Formula; Space group; Case; Theory; Remark; Result
kesterite ZnCu2GeS4; I-4; Zn-on-Cu antisite defect (ZnCu), at (0, 0, 0) on Wyckoff site 2a, growth optimized to form this defect; r2SCAN with HSE06 band edges; further charges may be stable; ΔE_f(q = +1) with the Fermi energy at the VBM -0.34 eV
triclinic C7H6O4; P-1; -; r2SCAN+rVV10; -; VB1–VB2 splitting 0.07 eV
hexagonal VNbLi2S4; P-6m2; -; HSE06 hybrid DFT; -; theoretical direct band gap 0.62 eV
tetragonal Sn3NiBa; I4mm; (001) biaxial strain, ε_∥ = +2%, ε_⊥ = 0; PET-OMAD-S (machine-learned potential); -; frequency of the lowest Γ-point optical mode (negative values denote imaginary frequencies) 69.73 1/cm
MoTcO5; C2; -; r2SCAN+U; -; "shear modulus μ 38 GPa; E 98 GPa"
monoclinic BiBa3KTe2; Cc; -; r2SCAN meta-GGA; -; "shear modulus μ 15 GPa; E 38 GPa"
monoclinic Fr2Te5; C2/m; -; r2SCAN+rVV10 shifted to the HSE06 gap; -; "refractive index (589 nm, nearly ⊥ bc plane) 2.13; b-axis refractive index at 589 nm 4.46; refractive index (589 nm, 3° from c) 4.92"
CaMg(TeO3)2; C2/c; -; r2SCAN meta-GGA; -; "elastic constant C11 57.3 GPa; elastic constant C12 33.5 GPa; elastic constant C13 15.1 GPa; elastic constant C22 65.6 GPa; elastic constant C23 21.5 GPa; elastic constant C33 92.5 GPa"